compound & symmetry & functional & electronic specific heat coefficient [mJ/(mol K²)] \\
\hline
orthorhombic Hf3NiN & Cmcm, No. 63 & PBEsol+DMFT & 5.055 \\
orthorhombic cobalt phosphoselenide (CoPSe) & Pmn21, No. 31 & PBEsol+DMFT & 0.357 \\